Computed values

Formula; Symmetry; Theory; Result
cubic perovskite EuLiH3; -; DFT-r2SCAN; "field gradient Vzz (Li) 0.00 ×10²¹ V/m²; field gradient Vzz (Eu) 0.00 ×10²¹ V/m²; field gradient Vzz (H) 0.21 ×10²¹ V/m²; field gradient's asymmetry (H) 0.00; quadrupole coupling size (H) 0.014 MHz; highest NQR line (H) 0.011 MHz"
HfPd5; Cmmm; phonons alone in r²SCAN, at 300 K; mean free path of electrons at 300 K in r2SCAN 29.9 nm